Simulation summary

r²SCAN run on (211) cubic TcTi surface in Pm3̄m finished: surface formation energy = 2.84 J/m^2
r2SCAN, over all directions run on orthorhombic Cd₂AgBaNa₂P₃ in C222₁ finished: electron effective mass m* = 0.11 m_e
r²SCAN run on orthorhombic Zn₂PtSc₂ in Cmmm finished: imaginary part of the dielectric constant due to interband transitions at 0.5 eV = 36, imaginary part of the dielectric constant due to interband transitions at 0.75 eV = 33, imaginary part of the dielectric constant due to interband transitions at 1 eV = 37, imaginary part of the dielectric constant due to interband transitions at 1.25 eV = 27, imaginary part of the dielectric constant due to interband transitions at 1.5 eV = 18, imaginary part of the dielectric constant due to interband transitions at 2 eV = 11
r²SCAN run on rhombohedral Re₂PbO₆ in R3̄m, no spin finished: formation energy = -1.63 eV per atom
HSE06 run on CaNiSi2 in R-3m finished: K_0 = 89 GPa
r²SCAN run on Y8Ge5Sb in I-4 finished: number of 4d electrons per yttrium atom in filled states = 2.0, normalized first moment of the occupied Y 4d projected density of states about E_F = -2.47 eV, number of 4s electrons per germanium atom in filled states = 1.4, normalized first moment of the occupied Ge 4s projected density of states about E_F = -8.46 eV, number of 4p electrons per germanium atom in filled states = 3.2, normalized first moment of the occupied Ge 4p projected density of states about E_F = -2.18 eV
r2SCAN shifted to the HSE06 gap run on orthorhombic TaCa₂N₃ in Cmce finished: n_∞ = 2.37, ε_∞ = 5.63, refractive index n (λ = 589 nm) = 2.50, long-wavelength birefringence = 0.091, birefringence value (Δn) at λ = 589 nm = 0.068, Abbe number = 13
r²SCAN run on Hf2ZrN in Pnna finished: formation energy = -1.04 eV per atom
r²SCAN run on hexagonal BeLiKF₄ in P6₃ finished: ε_∞ = 1.79, ionic permittivity = 3.08, refractive index (RI) = 1.34, birefringence δ = 0.004, normal-incidence reflectance below the band gap = 0.021, electronic polarisability = 4.68 Å³ per formula unit
r²SCAN run on monoclinic Ni₈Si₂B in C2/m finished: bare intraband plasma frequency ħω_p = 3.45 eV, minimum Drude plasma frequency over polarization directions = 2.78 eV, lowest-energy plasmon = 18.56 eV, plasmonic FOM (−Re ε/Im ε) at 633 nm = 0.20, solar energy absorption of an opaque layer = 42 %, luminous transmittance T_lum for a 10 nm thin film = 28 %
r2SCAN+rVV10 run on orthorhombic Cs₂Te₂ in Pbam finished: mean Cs on-site force constant = 29 N/m, mean Te on-site force constant = 62 N/m
r²SCAN run on (110) tetragonal Hf₃GeO₈ surface in I4̄2m finished: surface formation energy = 1.65 J/m^2
r2SCAN+rVV10 run on Rh(001)/SrHfO₃(001) (remark: this method failed a lab check: a work of adhesion's change between two substrates) finished: ideal work of separation = 1.75 J/m^2, metal–substrate work of adhesion W_a (not exceeding 2σ_metal) = 1.75 J/m^2, wetting angle = 116 deg
r²SCAN run on tetragonal Au₃RhSr₂Ge₄ in P4̄m2 finished: plasma energy ħω_p = 4.77 eV, Fermi-surface rms average of v_F = 6.22 ×10⁵ m/s, resistivity–mean free path product (ρλ) = 14.3 ×10⁻¹⁶ Ω m², min. plasma freq. = 2.90 eV, ω_p,max = 5.47 eV, product of resistivity and electron mean free path along the most favourable axis = 10.6 ×10⁻¹⁶ Ω m²
r²SCAN run on monoclinic VTi₂Te₄ in Cm finished: modulus of rigidity (G) = 32.0 GPa, E = 79.3 GPa, Poisson's ratio = 0.24, ρ_calc = 6.19 g cm⁻³, bulk modulus (K) = 50.5 GPa, A_U = 0.56
r²SCAN run on orthorhombic AuCu₂Pt₅ in Pbam finished: N(E_F) = 0.91 per eV per atom
Boltzmann equation in r2SCAN run on cubic ordered Cd₀.₇₅Zn₀.₂₅S in P4̄3m finished: wave-like tunneling fraction of the lattice thermal conductivity at room temperature from the Boltzmann transport equation with r2SCAN = 1.36 %, lattice thermal conductivity anisotropy ratio κ_max/κ_min at room temperature (BTE, r2SCAN) = 1.00, smallest principal value of the lattice thermal conductivity tensor at room temperature calculated with the r²SCAN functional = 10.6 W/(m·K), r2SCAN Boltzmann-equation mean phonon linewidth relative to frequency at room temperature = 0.80 %, average κ_L at room temperature (BTE, r2SCAN) = 10.59 W/(m·K)
r²SCAN run on trigonal In₃AgLa₂ in P3m1 finished: electronic DOS in a window of about ±0.4 eV centered on the Fermi energy = 0.326 states/eV per atom
r2SCAN+U run on laihunite (Fe₃Si₂O₈) finished: ratio of bulk modulus to shear modulus = 1.92, longitudinal sound velocity = 7.38 km/s, v_t = 4.09 km/s, average speed of sound = 4.56 km/s, Debye temperature = 610 K, minimal lattice thermal conductivity (k_min) = 1.7 W/(m·K)
r²SCAN run on tetragonal NiCo₂Fe₃Si₂ in P4̄m2 finished: K_0 = 205 GPa
r2SCAN+rVV10 with HSE06 band edges run on cubic CdTe(110)/cubic ScPtSb(110) finished: valence-band offset (CdTe minus ScPtSb) = -1.54 eV, conduction-band offset (CdTe minus ScPtSb) = -1.03 eV
r2SCAN+U+rVV10 run on monoclinic CrYCsCl₆ in C2 finished: mean energy of the filled chlorine 3p states measured from the valence band edge = -3.53 eV
r2SCAN+rVV10 run on Au4InSb3 in Cmmm, (110) surface (remark: perhaps lowered by a distortion) finished: surface formation energy = 0.73 J/m^2
r²SCAN run on orthorhombic MgSr₃SiN₄ in Pnna finished: electron–LO-phonon coupling constant α_e = 1.40, electron polaron binding energy E_p = 75 meV, polaron mass for electrons = 0.52 m_e, average ħω_LO = 52 meV